First-principles data

Q: What does r2SCAN+U+rVV10 give for Mn$_{2}$O$_{5}$Se (space group P$\bar{1}$)?
A: The exfoliation energy is 26.8 meV Å⁻² and the exfoliation energy per unit area without the van der Waals term is 11.5 meV Å⁻².

Q: What does r2SCAN+D4 give for PtSeS (space group P3m1)?
A: The exfoliation energy is 21.4 meV Å⁻², the isolated-layer ionization energy IE (work function if metallic) is 6.273 eV, the net magnetic moment per unit area of a freestanding monolayer is 0 μB per nm², the calculated offset of the lowest direct gap above the band gap E$_{g}$ in a free-standing single layer is 0.12 eV and the calculated ΔE$_{g}$ (free-standing 1L − bulk) is 1.41 eV.

Q: What does r2SCAN+U+rVV10 give for NiO$_{2}$H$_{2}$ (space group P$\bar{3}$m1)?
A: The exfoliation energy is 41.1 meV Å⁻², the E$_{exf}$ is 70 meV/atom, the monolayer ionization energy is 3.43 eV, the monolayer electron affinity is 0.97 eV and the single-layer total magnetization is 2 μB per formula unit.

Q: What does r2SCAN+rVV10 give for Pb$_{2}$SrO$_{2}$Br$_{2}$ (space group C2/m)?
A: The exfoliation energy is 20.0 meV Å⁻², the E$_{exf}$ is 76 meV/atom, the monolayer ionization energy is 6.49 eV and the monolayer electron affinity is 3.07 eV.

Task: estimate the r2SCAN+rVV10 result for ErCl$_{3}$ (space group C2/m) (remark: 4f levels left out).
Answer: exfoliation energy 9.8 meV Å⁻², E$_{exf}$ 48 meV/atom, monolayer ionization energy 8.71 eV, monolayer electron affinity 2.99 eV and layer height h from lowest to highest nucleus 2.94 Å

Task: estimate the r2SCAN+rVV10 result for C$_{8}$H$_{5}$CuN$_{2}$O$_{2}$ (space group P2$_{1}$/c).
Answer: exfoliation energy 16.0 meV Å⁻², E$_{exf}$ 22 meV/atom, monolayer ionization energy 3.54 eV, monolayer electron affinity 2.62 eV and layer height h from lowest to highest nucleus 6.80 Å

Task: estimate the r2SCAN+rVV10 result for OsOBr2 (space group Immm).
Answer: exfoliation energy 19.1 meV Å⁻², E$_{exf}$ 67 meV/atom, monolayer ionization energy 5.10 eV and monolayer electron affinity 4.57 eV